We ran HSE06 on a (100)-oriented surface of ordered Ge0.125Si0.875 (P-43m) (top layer GeSi, then 2 Si, from the bulk band edges) and found that its surface electron affinity is 4.16 eV.
When a (0001)-oriented surface of ordered W0.75Mo0.25SeS (P-6m2) (top layer Se, then W, from the bulk band edges) is calculated with r2SCAN+rVV10, the surface electron affinity is 4.30 eV.
When a (100)-oriented surface of CrO2F2 (P21/c) (top layer O, then O and Cr, from the bulk band edges) is calculated with HSE06, the surface electron affinity is 5.77 eV.
When the (001) surface of orthorhombic CsPbBr3 (Pnma) (ending in 2 Br over Br, from the bulk band edges) is calculated with r2SCAN+rVV10, the surface electron affinity is 3.29 eV.
When a (001)-oriented surface of CaRuO4 (Pbcn) (top layer O, then O, from the bulk band edges) is calculated with HSE06, the surface electron affinity is 5.28 eV.
We ran HSE06 on the (011) surface of La3Gd5O12 (I212121) (ending in GdO2 over O and 2 La, from the bulk band edges) and found that its surface electron affinity is 0.14 eV.
We ran r2SCAN on a (010)-oriented surface of double perovskite Ca2MgWO6 (8.3 Å thick layer) and found that its surface electron affinity is 3.33 eV.
When a (010)-oriented surface of ScInZnSe3 (P21/m) (3.9 Å thick layer) is calculated with HSEsol, the surface electron affinity is 3.41 eV.
We ran LDA on a (001)-oriented surface of Ba3Si2As4 (C2/c) (12.9 Å thick layer) and found that its surface electron affinity is 2.83 eV.
When a 2D sheet of Hf2Sn3Se10 (C2/m) (2L) is calculated with HSE06+D3(BJ) (remark: doubtful), the surface electron affinity is 5.97 eV.
We ran r2SCAN on the (111) surface of AlCr5Se8 (F-43m) (ending in Cr over Al, from the bulk band edges) and found that its surface electron affinity is 3.53 eV.
We ran HSE06 on a (110)-oriented surface of Al2GeS (I-42d) (top layer Al2GeS, then Al2GeS, from the bulk band edges) and found that its surface electron affinity is 3.74 eV.
When a (132)-oriented surface of Cd2ZnSe3 (Imm2) (top layer Se, then Cd2ZnSe, from the bulk band edges) is calculated with r2SCAN+rVV10, the surface electron affinity is 4.70 eV.
We ran r2SCAN on a (110)-oriented surface of La3NbO7 (Cmcm) (top layer half a plane of O, then 3 O, from the bulk band edges) and found that its surface electron affinity is 2.94 eV.
When a (10-10)-oriented surface of ZnFeIrO6 (P-31c) (top layer FeO2 (out of FeIrO4), then IrO2 (out of FeIrO4) and Zn2O4, from the bulk band edges) is calculated with r2SCAN, the surface electron affinity is 5.99 eV.
We ran HSE06 on a (001)-oriented surface of Mg2Te3O8 (C2/c) (top layer O, then Te, from the bulk band edges) and found that its surface electron affinity is 1.99 eV.